Calculated properties

Task: estimate the PBEsol+DMFT result for a sheet of ZrV2SnSe8 (space group C2) (1 layer).
Answer: electronic specific-heat coefficient γ 50.68 mJ/(mol K²)

Task: estimate the r2SCAN+rVV10 result for In4CuAg3Te8 (space group P-4, no. 81).
Answer: entropy of lattice vibrations at 50 K 162 J/(mol K), entropy of lattice vibrations at 100 K 346 J/(mol K), entropy of lattice vibrations at 200 K 590 J/(mol K), entropy of lattice vibrations at 298 K 744 J/(mol K), entropy of lattice vibrations at 600 K 1019 J/(mol K) and entropy of lattice vibrations at 1000 K 1222 J/(mol K)

Task: estimate the r2SCAN+rVV10 result for Bi2SnSr (space group P4/mmm, no. 123).
Answer: E_above_hull 80 meV/atom, cohesive energy per atom 3.09 eV atom⁻¹, N(E_F) 0.55 per eV per atom, bare electronic specific heat coefficient γ 5.20 mJ/(mol K²), density 8.48 g/cm³ and formation enthalpy with spin-orbit coupling -0.483 eV atom⁻¹

Q: What does r2SCAN+rVV10 give for amorphous Sr-B-Al-Si-O-N (cation ratio Sr:B:Al:Si = 31:28:23:18, N/(N+O) = 0.42) (remark: a learned potential made the glass)?
A: The S_vib(300 K) is 1.98 k_B per atom and the zero-point energy is 95.0 meV/atom.